Calculated properties

Formula	Symmetry	Theory	Result
rhombohedral CaAlSn5	R3m	r2SCAN meta-GGA	volume of the unit cell (hexagonal axes) 679.8 Å³; number of atoms in the cell 21
tetragonal LiPaO3	I41/amd	r2SCAN+rVV10	volume of the unit cell 449.2 Å³; number of formula units Z 8